## ZnBeS2 (zinc beryllium sulfide) [Pna21], bands: hse06, direction: fastest, kelvin: 300, field: 100, length: 50
ensemble Monte Carlo (on r2SCAN's valleys corrected by HSE06) results
remark: with couplings borrowed from higher states
Monte Carlo electron mobility along the field: 130 cm²/(V s)